Computed values

When MgNiPtGa (space group #119) is calculated with r²SCAN, the reflectance dip wavelength is 490 nm and the minimum reflectance of the dip is 49 %.

When Sc₆ZnAs₂ (space group #189) is calculated with r²SCAN, the reflectance dip wavelength is 460 nm and the minimum reflectance of the dip is 33 %.